Calculated properties

SnPbGe7Si in Cm by GFN1-xTB (tight binding) → cell volume (20 atoms) 522.7 Å³, volume per atom 26.13 Å³
ordered In0.5Ga0.5N in #156 by r2SCAN → cell volume (4 atoms) 54.02 Å³
Ti2Ir2Co2CdGa in #115 by vdW-DF-C09 → cell volume 110.2 Å³, number of formula units Z 1
Cs2PbF6 in #225 by PBE → cell volume 854.5 Å³, number of atoms in the cell 36
Ba3BPO3 in #194 by PBEsol → cell volume (Z = 2) 346.1 Å³
Rb2LiAlH6 in #225 by r2SCAN+rVV10 → cell volume (40 atoms) 516.0 Å³, volume per atom 12.90 Å³
Ca2Pd4P3 in I-4m2 by r2SCAN → cell volume (Z = 2) 322.4 Å³, volume per atom 17.91 Å³
WMoGe4 in Cmmm by LAK → cell volume 184.9 Å³, number of atoms in the cell 12, volume per atom 15.41 Å³